[r2SCAN meta-GGA] Ag2CuBa6 (space group P21/c, no. 14): energy above hull = 36 meV/atom, cohesive energy = 2.52 eV/atom, states at Fermi level = 0.73 per eV per atom, unenhanced Sommerfeld coefficient = 15.57 mJ/(mol K²), density = 4.44 g/cm³
[r²SCAN+rVV10] Bi12Ir4Ba (space group Im-3, no. 204): energy above hull = 0.0 meV/atom, cohesive energy = 3.91 eV/atom, states at Fermi level = 0.41 per eV per atom, unenhanced Sommerfeld coefficient = 16.5 mJ/(mol K²), density = 12.09 g/cm³, formation energy with spin-orbit coupling = -0.130 eV/atom
[r2SCAN meta-GGA] W2Ti4C3As3 (space group C2/c, no. 15): energy above hull = 8 meV/atom, cohesive energy = 6.27 eV/atom, states at Fermi level = 0.30 per eV per atom, unenhanced Sommerfeld coefficient = 8.4 mJ/(mol K²), density = 8.59 g/cm³, formation energy with spin-orbit coupling = -0.747 eV/atom
[r2SCAN meta-GGA] Pt3AuSn6 (space group R-3m): energy above hull = 2 meV/atom, cohesive energy = 4.42 eV/atom, states at Fermi level = 0.30 per eV per atom, unenhanced Sommerfeld coefficient = 7.0 mJ/(mol K²), density = 11.14 g/cm³, formation energy with spin-orbit coupling = -0.400 eV/atom